Computed values

PET-OMAD-S (machine-learned potential) gives TaWMoP₃ [No. 8] a cell volume of 174.9 Å³ and a number of formula units Z of 2. DFT-r2SCAN predicts that K₂Tl₃PuO₆ [No. 12] has a cell volume of 455.0 Å³ and a number of formula units Z of 2.